{"formula": "Hf4Sn5Zn2", "sg": "#10", "xc": "DFT-r2SCAN", "mean first-shell distance at the Sn site [angstrom]": 3.123}